Calculated properties

1. AlCrO6Sn (#102), at 300 K: r2SCAN+U single-grain lattice thermal conductivity κl (a axis, 100 nm grain) 6.7 W/(m·K), lattice thermal conductivity κL of an individual 100 nm crystallite along the b axis 6.7 W/(m·K), c-axis κph within one 100 nm crystallite 5.9 W/(m·K)